First-principles data

DFT (r2SCAN) run on tetragonal CaMg2Au2 (space group No. 139) finished: enthalpy of formation = -0.66 eV atom⁻¹